DFT results

WC predicts that TlAg2NaSe2(11-20) surface (P-3m1) (11.1-Å-thick slab) has a theoretical electronic band gap of 0.46 eV.